Simulation summary

Task: estimate the DFT (PBEsol) result for monoclinic Mg2TaO3 (C2/m) (remark: doubtful: it relaxed to a cell whose proportions differ from the given one's by over 8%).
Answer: conventional cell volume 118.9 Å³ and number of formula units Z 2

Q: What does DFT (PBEsol) give for rhombohedral Cu3AsS3 (R3c)?
A: The conventional cell volume (hexagonal axes, Z = 6) is 715.4 Å³.